Computed values

Al₃BC in Pnma, no. 62 by HSEsol → energy of formation -0.17 eV per atom
Y2Fe3Ir2B4 in Fmmm by r²SCAN → energy of formation -0.50 eV per atom
Ba₂ZrPdO₆ in Fm3̄m, no. 225 by HSE → energy of formation -2.43 eV per atom
Ga₇As₃O₁₈ in P1̄, no. 2 by r²SCAN+rVV10 → energy of formation -1.82 eV per atom